DFT-PBEsol gives Ti2CSn MAX phase (-1% uniaxial strain along [0001]) (remark: doubtful: the result may have an error that comes from the set-up or the analysis) a resistivity from phonons at 300 K (along c) of 24.98 μΩ cm.